Calculated properties

1. hexagonal TaCrAlC [P-6m2, no. 187]: r2SCAN meta-GGA volume of the conventional unit cell (8 atoms) 104.7 Å³
2. tetragonal MoPt5Zn4 [P4/mmm, no. 123]: r2SCAN meta-GGA volume of the conventional unit cell 143.6 Å³, number of formula units Z 1
3. orthorhombic Be2HgSSe2 [Cmc2_1, no. 36]: PET-MAD-S 1.6 (machine-learned potential) unit cell volume 467.2 Å³, number of atoms in the cell 24, volume per atom 19.47 Å³
4. trigonal Ga3Al3P5As [P3m1, no. 156]: MACE-MPA-0 (machine-learned potential) unit cell volume (12 atoms) 256.0 Å³
5. In3Ga5As8 [R3m]: SevenNet-0 (machine-learned potential) cell volume V (hexagonal axes) 1246 Å³, number of atoms in the cell 48
6. monoclinic W3Se4STe [Cm, no. 8]: DFT-LDA cell volume V (18 atoms) 363.8 Å³, volume per atom 20.21 Å³
7. monoclinic LuGa2AlO6 [Cm, no. 8]: MACE-MPA-0+D3(BJ) (machine-learned potential) conventional cell volume (20 atoms) 233.7 Å³
8. tetragonal Ni4PtAl5 [P4/mmm, no. 123]: MACE-MPA-0 (machine-learned potential) volume of the unit cell (10 atoms) 125.1 Å³